At the r²SCAN level, beta-zinc tetraborate shows a single-crystal elastic constant C11 of 465 GPa, a single-crystal elastic constant C12 of 167 GPa, a single-crystal elastic constant C13 of 134 GPa, a single-crystal elastic constant C22 of 378 GPa, a single-crystal elastic constant C23 of 121 GPa and a single-crystal elastic constant C33 of 462 GPa.
According to r2SCAN+rVV10, AgNb2Se4S2 (space group C2/m) has a single-crystal elastic constant C44 of 16.0 GPa, a single-crystal elastic constant C55 of 13.1 GPa, a single-crystal elastic constant C66 of 7.8 GPa, a single-crystal elastic constant C15 of 1.4 GPa, a single-crystal elastic constant C25 of 2.9 GPa and a single-crystal elastic constant C35 of 16.3 GPa.
At the r²SCAN level, Y2InSi2 (space group P4/mbm) shows a single-crystal elastic constant C11 of 118 GPa, a single-crystal elastic constant C12 of 50.1 GPa, a single-crystal elastic constant C13 of 55.8 GPa, a single-crystal elastic constant C33 of 150 GPa, a single-crystal elastic constant C44 of 71.1 GPa and a single-crystal elastic constant C66 of 53.1 GPa.
According to r²SCAN, AgMg2F5 (space group Cmcm) has a single-crystal elastic constant C11 of 176 GPa, a single-crystal elastic constant C12 of 55.8 GPa, a single-crystal elastic constant C13 of 71.8 GPa, a single-crystal elastic constant C22 of 83.1 GPa, a single-crystal elastic constant C23 of 45.0 GPa and a single-crystal elastic constant C33 of 136 GPa.